DFT results

RbLuO2 (space group R-3m, no. 166) was studied in HSE, where its calculated least direct gap equals 5.16 eV.